Simulation summary

Compound	Space group	Method	Bulk modulus K [GPa]
Mn₂Sc	Cmcm, no. 63	r2SCAN meta-GGA	66